Formula; Symmetry; Case; Theory; Remark; Result
Bi2Ga4O9; Pbam; (010) surface; r²SCAN; -; surface energy γ 0.79 J/m²
KNpO₂(CO₃); No. 194; -; r²SCAN; -; "convex hull distance ΔE_hull 0.0 meV per atom; energy of cohesion 5.91 eV/atom; density 5.39 g/cm^3; E_form (SOC) -2.531 eV/atom"
In₅P₂As₃; No. 8; neutral P_In (site 2 of 5), vs. pure elements, 30 atoms/cell; HSE06; doubtful: it includes the strain energy of another functional's geometry; formation energy E_f 2.85 eV
CuBrCl; Cm; -; r²SCAN+rVV10; -; "hole density-of-states effective mass 6.6 m₀; valence band effective density of states Nv at 300 K 4.3e+20 per cm³; spacing between the uppermost valence band and the next one of like spin 0.11 eV"
La₃Zn₂In₃; No. 63; -; r²SCAN; -; "minimum Zn–In interatomic distance 2.77 angstrom; minimum La–Zn interatomic distance 3.29 angstrom; minimum La–In interatomic distance 3.34 angstrom"
Y₄ScS₇; No. 8; -; r²SCAN; -; elastic modulus c46 0.7 GPa
KLaS₂(0001) (R3̄m) covered by TiGe₂(010) (Fddd); -; -; r²SCAN+rVV10; -; "minimum interfacial distance 3.40 angstrom; interface dipole (ID) 2.01 eV"
alpha-quartz SiO2; P3221; Mg on Si's site next to interstitial H; r²SCAN; "the host may rearrange around Mg_Si–H_i(+2); the host may rearrange around Mg_Si(+1); a lower state of Mg_Si(+1) may be missing"; E_bind (Mg_Si⁺¹ + Hᵢ⁺¹ -> (Mg_Si–Hᵢ)⁺², > 0 is attractive) 0.97 eV
CsAgCdSe₂; No. 119; -; SevenNet-0 (machine-learned potential); -; compression modulus 14 GPa
CuCo2O4; I41/amd; -; r²SCAN+U; -; "local magnetic moment on Cu 0.63 μB; local magnetic moment on Co 0.03 μB; local magnetic moment on O 0.07 μB"
BiCdVO₅; No. 33; -; r²SCAN; -; "V 3d PDOS per atom integrated over occupied states 2.9; occupied V 3d band center relative to the valence band maximum -3.34 eV; O 2p PDOS per atom integrated over occupied states 4.9; occupied O 2p band center relative to the valence band maximum -2.38 eV"
γ-TeO₂; No. 19; Teᵢ, growth conditions giving the lowest defect formation energy; r²SCAN with HSE06 band edges; -; defect formation energy E^f for a mid-gap Fermi level 2.63 eV
SrHfSi₃O₉; No. 188; P_Si, growth conditions giving the lowest defect formation energy; r²SCAN with HSE06 band edges; -; "defect formation energy at the valence band maximum (q = +1) -2.89 eV; defect formation energy at the valence band maximum (q = -1) 7.19 eV"
NaCrP2S7; C2; -; r²SCAN; -; magnetization M 0.00 Bohr magnetons per atom
BaCu₂SnSe₃S; No. 1; -; r²SCAN+rVV10; -; "effective mass of holes at 7° to the c-axis 0.26 m₀; hole effective mass along a direction 13° from [111̄] 1.8 m₀; hole effective mass along a direction 10° from [11̄0] 4.2 m₀"
La₄As₂S₉; No. 60; -; r²SCAN+rVV10; -; "convex hull distance ΔE_hull 0.0 meV per atom; energy of cohesion 5.16 eV/atom; density 4.39 g/cm^3"
CsSm2Ag3Te5; Cmcm; -; r²SCAN+rVV10; -; electron effective mass m* 0.53 m₀
Mg₂ZnO₃; No. 36; -; r²SCAN; -; "NLO coefficient d_powder 1.77 pm/V; largest nonlinear optical coefficient d with fundamental and second harmonic polarised in the same direction 4.13 pm/V; nonlinear optical Miller delta δM 0.173 pm/V"
ilmenite TiSnO₃; -; -; r²SCAN + spin-orbit coupling; -; intrinsic carrier concentration at 900 K 1.2e+17 per cm³
Mg2NbMoO6; R3; -; r²SCAN+U; -; elastic modulus c15 -17.9 GPa
Pd₈In₂As; No. 71; -; r²SCAN; -; "CIELAB lightness L* 81; CIELAB a* 1; b* (CIELAB color) 5; C*ab 5"
CaPd₄Ga₈; No. 139; -; r²SCAN; -; "real part of the dielectric constant at a wavelength of 633 nm -4.5; ε2 at 633 nm 25"
Nd₃ReO₇; No. 63; -; r²SCAN; 4f levels left out; calculated min. direct gap 0.45 eV
Sc₃O(0001) surface; No. 193; terminated by half a plane of O, with 3 Sc beneath; r²SCAN; -; surface energy γ 1.54 J/m²
Na₂Sc₂MoO₆; No. 12; -; r²SCAN+U shifted to the HSE06 gap; -; "zero-frequency electronic refractive index 1.99; high-frequency dielectric constant 3.95; real refractive index (589 nm) 2.10; zero-frequency electronic birefringence Δn(0) 0.249; birefringence (λ = 589 nm) 0.425; energy at which direct absorption first reaches 1 per micrometre 2.14 eV"
V₂Se₃; No. 15; -; HSE06; -; calculated energy gap for one spin direction 1.18 eV
MnInVF6; C2; -; r²SCAN+U; -; "phonon cutoff frequency 561 cm-1; highest longitudinal-optic mode frequency at the Brillouin zone centre 561 cm-1; mean phonon frequency 238 cm-1; ΘD from the first moment of the phonon DOS 457 K; largest gap in the phonon spectrum 35 cm-1; E_ZPE 44.3 meV per atom"
Hf3ZrC4; Pm-3m; -; r²SCAN; -; formation enthalpy -1.06 eV/atom
Hf₆GaP₂(101̄0) surface; No. 189; thickness t = 6.2 Å; SOGGA; -; E_vac − EF 3.81 eV
Ta₃TiCN₃; No. 99; -; GGA-PBEsol; -; mean atomic volume 10.3 Å^3/atom
BaHgS₂; No. 26; -; LDA; -; formation enthalpy -1.25 eV/atom
PtTeSe₄; No. 12; -; LDA; -; calculated bandgap 0.00 eV